First-principles data

compound & space group & functional & electron effective mass [m0] \\
\hline
Ga$_{4}$AlP$_{3}$As$_{2}$ & R3m, no. 160 & PBEsol & 0.10 \\